DFT results

Ca3Zn2Ga (P-3m1), (11-20) surface, 7.7 Å film | WC | density of electronic states g(E) within roughly 0.2 eV on either side of the Fermi level 0.744 states/eV per atom
IrF3 (R-3c) | r²SCAN + spin-orbit coupling | spin splitting ΔE_VB 0.00 meV | k-linear spin-splitting coefficient of the valence band 0.00 eV Å | spin splitting Δ_CB 0.00 meV | conduction-band spin-splitting coefficient α 0.00 eV Å
Rb2TiSi3O9 (P6_3/m), holes | r²SCAN + spin-orbit coupling | Seebeck coefficient at 600 K and a carrier concentration of 1e+18 cm⁻³ 823 μV K⁻¹ | Seebeck coefficient at 600 K and a carrier concentration of 1e+19 cm⁻³ 625 μV K⁻¹ | Seebeck coefficient at 600 K and a carrier concentration of 1e+20 cm⁻³ 427 μV K⁻¹ | Seebeck coefficient at 600 K and a carrier concentration of 1e+21 cm⁻³ 231 μV K⁻¹
Sr3LaMn2W2O12 (P2_1) | r²SCAN+U | electron DOS effective mass 1.8 m0 | effective density of states in the conduction band at 300 K 6.1e+19 cm⁻³ | E(next same-spin CB) − E(lowest CB) 0.27 eV | hole eff. mass 3.6 m0 | valence band DOS mass 3.7 m0 | effective density of states for holes at T = 300 K 1.8e+20 cm⁻³
Co2AlSi2 (P-3m1) | PET-OMAD-S (machine-learned potential) | elastic stiffness coefficient c44 83.75 GPa | ν (Hill average) 0.257 | polycrystalline longitudinal elastic wave velocity v_l 7.562 km s⁻¹ | speed of sound (shear waves, polycrystal) 4.324 km s⁻¹ | elastic Debye temperature θ_D 624.1 K
Mn4ZnGeN2 (P-6m2) | r²SCAN | plasma frequency ω_p 2.18 eV | root-mean-square Fermi velocity 2.27 ×10⁵ m/s | bulk resistivity × electron mean free path 27.6 ×10⁻¹⁶ Ω m² | minimum plasma frequency 1.66 eV | maximum plasma frequency 2.40 eV | ρλ along the most favorable axis 23.2 ×10⁻¹⁶ Ω m²
Sr3In2Ge2 (Immm) | r²SCAN | interband part of Im ε(ω) at a photon energy of 3 eV 13 | interband part of Im ε(ω) at a photon energy of 5 eV 5.7
VRu2B (P-1) | r²SCAN | volumetric mass density 9.65 g cm⁻³ | decomposition energy (negative if stable) 63 meV per atom | energy of cohesion 6.26 eV/atom | DOS at E_F 0.56 per eV per atom
Sc8Si3Te4Se (R-3m) | r²SCAN | maximum ρλ over the transport axes 35.1 ×10⁻¹⁶ Ω m²
hafnon (HfSiO4), O vacancy (V_O) | HSE | total spin moment for q = +2 0 μB | total spin moment for q = 0 0 μB
RhTe2–1L-Bi2Se3 interface | r²SCAN+rVV10 | unrelaxed W_sep 0.319 J/m^2 | monolayer–substrate separation 3.145 Å | work function Φ of the contact 5.194 eV
wurtzite ZnSe, Se-on-Zn antisite (Se_Zn), in the growth that favours it most | r²SCAN with HSE06 band edges | defect formation energy with E_F halfway between the VBM and CBM 1.75 eV